[r2SCAN meta-GGA] strontium calcium platinum germanide (Sr2CaPt4Ge3) (space group P-4m2, tetragonal): Sr-site Vzz = 3.01 ×10²¹ V/m², EFG asymmetry (Sr) = 0.69, magnitude of the Sr quadrupole coupling constant = 22.2 MHz, highest pure quadrupole resonance frequency of strontium = 3.56 MHz, Ca-site Vzz = 2.72 ×10²¹ V/m², EFG asymmetry (Ca) = 0.00
[r2SCAN+rVV10] C8H16Br2S2Se (space group C2/c, monoclinic): Br-site Vzz = 41.3 ×10²¹ V/m², EFG asymmetry (Br) = 0.17, magnitude of the Br quadrupole coupling constant = 308 MHz, highest pure quadrupole resonance frequency of bromine = 155 MHz